Computed values

BiCuMnGeO6 [Pnma]
functional: r2SCAN+U
remark: with a gain too small to trust
magnitude of the spin-spiral wave vector q: 127 ° per nm
spin-spiral period: 28 Å
deviation from collinearity of the nearest mutually rotated spins in the spin spiral: 34 degrees